r2SCAN+rVV10 gives La3GeP (Pmmn) an energy above hull of 65 meV/atom, a cohesive energy of 5.19 eV/atom, a states at Fermi level of 0.60 per eV per atom, an unenhanced Sommerfeld coefficient of 7.05 mJ/(mol K²) and a density of 5.87 g/cm³. r²SCAN predicts that the Pd-Zn-Al compound Pd2ZnAl4 (P4/mmm, #123) has an energy above hull of 60 meV/atom, a cohesive energy of 3.95 eV/atom, a states at Fermi level of 0.24 per eV per atom, an unenhanced Sommerfeld coefficient of 3.92 mJ/(mol K²) and a density of 5.90 g/cm³.